Calculated properties

CsBC2F8 (P21/m) was studied in PET-MAD-S 1.6 (machine-learned potential), where its cell volume V (Z = 2) equals 358.3 Å³ and its volume per atom equals 14.93 Å³.
Within r²SCAN, cubic antiperovskite Sr3SnO is found to have a volume of the unit cell of 136.3 Å³, a number of atoms in the cell of 5 and a volume per atom of 27.26 Å³.
Within PBEsol, Ta5Si (tantalum silicide) (R-3m) is found to have a cell volume (hexagonal axes) of 311.9 Å³ and a number of formula units Z of 3.
Within PET-OMat-S+D3(BJ) (machine-learned potential), HfZr2S5Te (P1) is found to have a cell volume of 209.9 Å³, a number of formula units Z of 1 and a volume per atom of 23.33 Å³.
Ca3In2As4 (calcium indium arsenide) (Pnnm) was studied in r²SCAN+rVV10, where its unit cell volume equals 458.6 Å³, its number of formula units Z equals 2 and its volume per atom equals 25.48 Å³.
Within r²SCAN, CoPd4Zn3 intermetallic (I4/mmm) is found to have a conventional cell volume of 221.6 Å³ and a number of atoms in the cell of 16.
Within LDA, Rb2PoCl6 (I4/m) is found to have a volume of the conventional unit cell of 504.7 Å³, a number of formula units Z of 2 and a volume per atom of 28.04 Å³.
GdLaN2 (gadolinium lanthanum nitride) (R-3m) was studied in HSE06, where its cell volume V (hexagonal axes) equals 202.9 Å³ and its number of formula units Z equals 3.